{"formula": "Hf3YN4", "sg": "P63/mmc", "xc": "r2SCAN", "density [g/cm³]": 11.55, "energy above the convex hull of competing phases [meV per atom]": 39, "energy of cohesion [eV atom⁻¹]": 7.20, "density of states at the Fermi energy [per eV per atom]": 0.28}
{"formula": "L10 MnPd", "sg": "P4/mmm", "case": "+2% uniaxial strain along [001]", "xc": "rSCAN", "theoretical VBM–CBM gap [eV]": 0.00}
{"formula": "CeB2C", "sg": "R-3m", "xc": "r2SCAN", "avg. Bader charge (Ce) [e]": 1.66, "avg. Bader charge (B) [e]": 0.35, "avg. Bader charge (C) [e]": -2.36}
{"formula": "Au4LaCa2Ba", "sg": "R-3m", "xc": "r2SCAN", "spectral reflectance R(λ) at 450 nm [%]": 20, "spectral reflectance R(λ) at 550 nm [%]": 53, "spectral reflectance R(λ) at 633 nm [%]": 70, "spectral reflectance R(λ) at 650 nm [%]": 69}
{"formula": "ZrOTe", "sg": "P4/nmm", "case": "conduction electrons", "xc": "r²SCAN with spin–orbit coupling", "remark": "The undoped crystal's own electrons and holes change the coefficient by 10 μV/K or more up to 10¹⁸ per cm³ at 600 K and up to 10²⁰ at 900 K, and the second set's often at heavier doping and lower temperature too. Those values, of which some even have their sign reversed, hang on the gap, and on giving electrons and holes the same relaxation time. r2SCAN usually makes a gap too narrow. HSE06 gives these bands a gap of 1.04 eV", "S (900 K, doping 1e+18 cm⁻³) [uV/K]": 179, "S (900 K, doping 1e+19 cm⁻³) [uV/K]": -161, "S (900 K, doping 1e+20 cm⁻³) [uV/K]": -390, "S (900 K, doping 1e+21 cm⁻³) [uV/K]": -211}
{"formula": "Al3Ba3P5", "sg": "R-3c", "xc": "HSE06", "clamped-ion dielectric permittivity ε(∞)": 7.00, "refr. index": 2.65, "refractive index anisotropy (Δn)": 0.033, "sub-gap reflectivity R": 0.204, "optical polarizability [Å³ per formula unit]": 47.3}
{"formula": "Au3Ca2P", "sg": "R-3m", "xc": "MS0", "electronic DOS in a window of about ±0.2 eV centered on the Fermi energy [states/eV per atom]": 0.431}
{"formula": "W2VNb6", "sg": "C2/m", "xc": "r2SCAN", "incompressibility [GPa]": 199}
{"formula": "TaPtBaO6", "sg": "P312", "xc": "r2SCAN", "ρλ product along the least favorable axis [×10⁻¹⁶ Ω m²]": 832, "spin polarization of the current [%]": -99}
{"formula": "Ti5Ba6OS15", "sg": "C2221", "xc": "r2SCAN", "V/N [A^3/atom]": 23.5}
{"formula": "RbPHS3", "sg": "C2/m", "xc": "r2SCAN", "electron effective mass m_e* along the b direction [m_0]": 0.36, "effective mass m_n* for electrons 11° away from the a axis [m_0]": 0.47, "effective mass of electrons at an angle of 11° to the normal of the ab plane [m_0]": 1.5}
{"formula": "monoclinic Ga2O3", "xc": "HSEsol", "formation energy per atom [eV atom⁻¹]": -2.05, "observed": "formation enthalpy = -1089.1 kJ/mol (monoclinic, 298 K)"}